Simulation summary

ZnInGaTe2Se2 (C2) was studied in HSE06 + spin-orbit coupling, where its undoped conductivity over relaxation time (best conducting, 900 K) equals 0.00031 ×10¹⁸ per Ω m s, its undoped conductivity over relaxation time (second, 900 K) equals 0.00016 ×10¹⁸ per Ω m s and its undoped conductivity over relaxation time (third, 900 K) equals 0.00015 ×10¹⁸ per Ω m s.
Within DFT-r2SCAN, monoclinic YbCuGa$_3$ (C2/m, No. 12) is found to have an interband ε2 (3 eV) of 16 and an interband ε2 (5 eV) of 6.5.
hexagonal HfAl$_2$ (P6/mmm, No. 191) was studied in DFT-PBEsol, where its energy of formation equals -0.35 eV per atom.
Within SevenNet-l3i5+D3(BJ) (machine-learned potential), F_O in Ba2IrZnO6 (Fm-3m) (1-in-18 replacement) (remark: not the ground state) is found to have a substitution energy of -2.07 eV.
monoclinic Sr$_3$CuMnO$_6$ (C2/c, No. 15) was studied in r²SCAN+U, where its density equals 5.46 g/cm³ and its energy above competing phases equals 12 meV/atom.
monoclinic Bi$_3$Sb$_2$Te$_2$ (C2/m, No. 12) was studied in r²SCAN+rVV10, where its states at the Fermi level per eV per atom of its element (Bi 6s) equals 0.019, its states at the Fermi level per eV per atom of its element (Bi 6p) equals 0.25, its states at the Fermi level per eV per atom of its element (Sb 5s) equals 0.051, its states at the Fermi level per eV per atom of its element (Sb 5p) equals 0.18, its states at the Fermi level per eV per atom of its element (Te 5s) equals 0.019 and its states at the Fermi level per eV per atom of its element (Te 5p) equals 0.20.
The point defect Mo$_{\mathrm{Te}}$ in orthorhombic magnesium telluromolybdate (MgMoTeO$_6$) (P2$_1$2$_1$2, No. 18) was studied in r²SCAN+rVV10 with HSE06 band edges (remark: further charges may be stable), where its emission width at 300 K (electron capture at charge +2) equals 0.67 eV.
Within DFT-r2SCAN, orthorhombic Sc$_3$RhGaAl$_2$Si$_2$ (Amm2, No. 38) is found to have a states at the Fermi level of 0.30 per eV per atom.